Within r²SCAN+rVV10, NiSeCl (Pmmn) is found to have an energy above hull (E<sub>hull</sub>) of 117 meV atom⁻¹, a cohesive energy (E<sub>coh</sub>) of 3.60 eV atom⁻¹, a N(E<sub>F</sub>) of 0.32 per eV per atom, a bare electronic specific heat coefficient γ of 2.28 mJ/(mol K²) and a theoretical density of 5.00 g/cm^3.
LaPt<sub>3</sub>Al<sub>6</sub> (#11) was studied in DFT-r2SCAN, where its energy above hull (E<sub>hull</sub>) equals 79 meV atom⁻¹, its cohesive energy (E<sub>coh</sub>) equals 5.22 eV atom⁻¹, its N(E<sub>F</sub>) equals 0.35 per eV per atom, its bare electronic specific heat coefficient γ equals 8.3 mJ/(mol K²), its theoretical density equals 8.08 g/cm^3 and its heat of formation with spin-orbit effects included equals -0.965 eV atom⁻¹.
Within DFT-r2SCAN, Sc<sub>3</sub>In<sub>2</sub>Ga (#123) is found to have an energy above hull (E<sub>hull</sub>) of 19 meV atom⁻¹, a cohesive energy (E<sub>coh</sub>) of 3.87 eV atom⁻¹, a N(E<sub>F</sub>) of 0.56 per eV per atom, a bare electronic specific heat coefficient γ of 7.92 mJ/(mol K²) and a theoretical density of 5.71 g/cm^3.
Ti<sub>8</sub>FeCu<sub>3</sub> (#123) was studied in DFT-r2SCAN, where its energy above hull (E<sub>hull</sub>) equals 18 meV atom⁻¹, its cohesive energy (E<sub>coh</sub>) equals 4.59 eV atom⁻¹, its N(E<sub>F</sub>) equals 0.56 per eV per atom, its bare electronic specific heat coefficient γ equals 15.8 mJ/(mol K²) and its theoretical density equals 5.83 g/cm^3.
Within r²SCAN+rVV10, CaCo (#166) is found to have an energy above hull (E<sub>hull</sub>) of 114 meV atom⁻¹, a cohesive energy (E<sub>coh</sub>) of 3.49 eV atom⁻¹, a N(E<sub>F</sub>) of 0.50 per eV per atom, a bare electronic specific heat coefficient γ of 2.38 mJ/(mol K²) and a theoretical density of 3.32 g/cm^3.
Within DFT-r2SCAN, ScZrN (#156) is found to have an energy above hull (E<sub>hull</sub>) of 101 meV atom⁻¹, a cohesive energy (E<sub>coh</sub>) of 6.20 eV atom⁻¹, a N(E<sub>F</sub>) of 0.53 per eV per atom, a bare electronic specific heat coefficient γ of 3.72 mJ/(mol K²) and a theoretical density of 5.12 g/cm^3.
Within DFT-r2SCAN, CaCuAs<sub>2</sub> (#63) is found to have an energy above hull (E<sub>hull</sub>) of 72 meV atom⁻¹, a cohesive energy (E<sub>coh</sub>) of 3.57 eV atom⁻¹, a N(E<sub>F</sub>) of 0.27 per eV per atom, a bare electronic specific heat coefficient γ of 2.52 mJ/(mol K²) and a theoretical density of 5.31 g/cm^3.
Within DFT-r2SCAN, Ni<sub>5</sub>Ga (#65) is found to have an energy above hull (E<sub>hull</sub>) of 17 meV atom⁻¹, a cohesive energy (E<sub>coh</sub>) of 4.52 eV atom⁻¹, a N(E<sub>F</sub>) of 0.74 per eV per atom, a bare electronic specific heat coefficient γ of 10.44 mJ/(mol K²) and a theoretical density of 9.24 g/cm^3.
Within DFT-r2SCAN, Ca<sub>2</sub>Pd<sub>3</sub>Ge<sub>4</sub>Si (#115) is found to have an energy above hull (E<sub>hull</sub>) of 87 meV atom⁻¹, a cohesive energy (E<sub>coh</sub>) of 4.24 eV atom⁻¹, a N(E<sub>F</sub>) of 0.36 per eV per atom, a bare electronic specific heat coefficient γ of 8.5 mJ/(mol K²) and a theoretical density of 6.44 g/cm^3.
Ag5Zn2Al5 (C2/m) was studied in DFT-r2SCAN, where its energy above hull (E<sub>hull</sub>) equals 47 meV atom⁻¹, its cohesive energy (E<sub>coh</sub>) equals 2.93 eV atom⁻¹, its N(E<sub>F</sub>) equals 0.27 per eV per atom, its bare electronic specific heat coefficient γ equals 7.6 mJ/(mol K²) and its theoretical density equals 6.93 g/cm^3.
Within r²SCAN+rVV10, MnTa<sub>3</sub>Te<sub>8</sub> (#160) is found to have an energy above hull (E<sub>hull</sub>) of 43 meV atom⁻¹, a cohesive energy (E<sub>coh</sub>) of 4.42 eV atom⁻¹, a N(E<sub>F</sub>) of 0.41 per eV per atom, a bare electronic specific heat coefficient γ of 11.5 mJ/(mol K²), a theoretical density of 8.23 g/cm^3 and a heat of formation with spin-orbit effects included of -0.379 eV atom⁻¹.
TiNb<sub>2</sub>Pd (#99) was studied in DFT-r2SCAN, where its energy above hull (E<sub>hull</sub>) equals 63 meV atom⁻¹, its cohesive energy (E<sub>coh</sub>) equals 5.63 eV atom⁻¹, its N(E<sub>F</sub>) equals 0.78 per eV per atom, its bare electronic specific heat coefficient γ equals 7.40 mJ/(mol K²) and its theoretical density equals 8.37 g/cm^3.